[EAM (force field)] MoCo2 in Fd-3m, #227: unit cell volume = 313.0 Å³, number of formula units Z = 8
[r2SCAN] WSi2N4 in P6_3/mmc, #194: unit cell volume = 146.4 Å³, number of formula units Z = 2
[PET-OMat-S (machine-learned potential)] LaCoBC in P4/nmm: unit cell volume (Z = 2) = 109.5 Å³
[PBE] Zr2Ag in I4/mmm, #139: unit cell volume (Z = 2) = 128.9 Å³, volume per atom = 21.49 Å³
[PBE+D3(BJ)] InNbS2Se2 in Pm, #6: unit cell volume = 137.6 Å³, number of formula units Z = 1, volume per atom = 22.94 Å³
[r2SCAN] TiFeCo2 in Fm-3m: unit cell volume = 197.4 Å³, number of atoms in the cell = 16
[EAM (force field)] Ta2CoAl3 in R-3m, #166 (remark: doubtful: it relaxed to a cell whose proportions differ from the given one's by over 8%): unit cell volume (hexagonal axes, Z = 3) = 287.6 Å³
[r2SCAN+rVV10] Nb2Se8Br in I422, #97: unit cell volume (Z = 4) = 1130 Å³